Cu2ZnSiS2Se2 (Fmm2) by HSE06 -> atomic volume 20 A^3/atom
Cs2TcP2 (Ibam) by r2SCAN+rVV10 -> net magnetization 0.0 μB/atom
SrMnSn3 (Pm-3m), on the lattice of SrMnGa3 by HSE06 -> net magnetization 0.6 μB/atom
Cd3AsCl3 (Pm) by r²SCAN -> polycrystalline shear wave velocity 1.256 km/s, elastic-constant Debye temperature T_D 132.6 K
Fe7Ni (Im-3m) by r²SCAN -> atomic volume 12 A^3/atom
TaVIr2O8 (Immm), +0.5% biaxial strain in the (001) plane by r²SCAN -> atomic volume 11 A^3/atom
anatase TiO2, interstitial platinum (Pt_i) diffusion, q=+2 by HSE06 -> E_m (3D) 1.74 eV
Sc6CoTe2 (P-62m) by r²SCAN -> net magnetization 0.0 μB/atom